Simulation summary

r²SCAN+rVV10 gives rhombohedral As4Ba8Br3Cl (R-3m, #166) a mean atoms-in-molecules (AIM) basin volume for Ba of 30.3 Å³, a mean atoms-in-molecules (AIM) basin volume for As of 47.1 Å³, a mean atoms-in-molecules (AIM) basin volume for Br of 43.6 Å³ and a mean atoms-in-molecules (AIM) basin volume for Cl of 39.2 Å³.
r²SCAN predicts that monoclinic AsP3Sn2Zn2 (C2, #5) has a mean atoms-in-molecules (AIM) basin volume for Zn of 15.1 Å³, a mean atoms-in-molecules (AIM) basin volume for Sn of 22.6 Å³, a mean atoms-in-molecules (AIM) basin volume for As of 29.1 Å³ and a mean atoms-in-molecules (AIM) basin volume for P of 27.1 Å³.
r²SCAN predicts that triclinic As6CCa10O27 (P1, #1) has a mean atoms-in-molecules (AIM) basin volume for Ca of 12.2 Å³, a mean atoms-in-molecules (AIM) basin volume for C of 2.6 Å³, a mean atoms-in-molecules (AIM) basin volume for As of 7.5 Å³ and a mean atoms-in-molecules (AIM) basin volume for O of 15.2 Å³.
r²SCAN gives hexagonal Ni3Si2Zr (P6/mmm, #191) a mean atoms-in-molecules (AIM) basin volume for Zr of 14.0 Å³, a mean atoms-in-molecules (AIM) basin volume for Ni of 12.9 Å³ and a mean atoms-in-molecules (AIM) basin volume for Si of 12.3 Å³.
r²SCAN+U gives Ba3MnTi2O8 (P-3m1) a mean atoms-in-molecules (AIM) basin volume for Ba of 23.7 Å³, a mean atoms-in-molecules (AIM) basin volume for Mn of 9.8 Å³, a mean atoms-in-molecules (AIM) basin volume for Ti of 8.1 Å³ and a mean atoms-in-molecules (AIM) basin volume for O of 15.7 Å³.
r²SCAN gives MgAg4Al2 (I4/mmm) a mean atoms-in-molecules (AIM) basin volume for Mg of 6.1 Å³, a mean atoms-in-molecules (AIM) basin volume for Ag of 24.4 Å³ and a mean atoms-in-molecules (AIM) basin volume for Al of 11.1 Å³.
r²SCAN predicts that tetragonal BrNdO (P4/nmm, #129) has a mean atoms-in-molecules (AIM) basin volume for Nd of 17.9 Å³, a mean atoms-in-molecules (AIM) basin volume for O of 12.8 Å³ and a mean atoms-in-molecules (AIM) basin volume for Br of 35.2 Å³.
r²SCAN+rVV10 predicts that C8H13N2O5P (Pc) has a mean atoms-in-molecules (AIM) basin volume for C of 8.7 Å³, a mean atoms-in-molecules (AIM) basin volume for H of 5.1 Å³, a mean atoms-in-molecules (AIM) basin volume for P of 3.5 Å³, a mean atoms-in-molecules (AIM) basin volume for O of 17.3 Å³ and a mean atoms-in-molecules (AIM) basin volume for N of 11.5 Å³.
r²SCAN gives monoclinic Cu3O16P4Ti (Pm, #6) a mean atoms-in-molecules (AIM) basin volume for Cu of 10.1 Å³, a mean atoms-in-molecules (AIM) basin volume for Ti of 7.3 Å³, a mean atoms-in-molecules (AIM) basin volume for P of 2.8 Å³ and a mean atoms-in-molecules (AIM) basin volume for O of 15.0 Å³.
r²SCAN+U predicts that La3Ti2O7 (Fmmm) has a mean atoms-in-molecules (AIM) basin volume for La of 19.1 Å³, a mean atoms-in-molecules (AIM) basin volume for Ti of 7.5 Å³ and a mean atoms-in-molecules (AIM) basin volume for O of 12.6 Å³.
r²SCAN gives tetragonal AlGe2Ni9 (P4/mmm, #123) a mean atoms-in-molecules (AIM) basin volume for Ni of 11.4 Å³, a mean atoms-in-molecules (AIM) basin volume for Al of 5.0 Å³ and a mean atoms-in-molecules (AIM) basin volume for Ge of 12.3 Å³.
r²SCAN gives monoclinic Rh3Sb2Sn2 (P21/c, #14) a mean atoms-in-molecules (AIM) basin volume for Rh of 19.3 Å³, a mean atoms-in-molecules (AIM) basin volume for Sn of 20.7 Å³ and a mean atoms-in-molecules (AIM) basin volume for Sb of 23.6 Å³.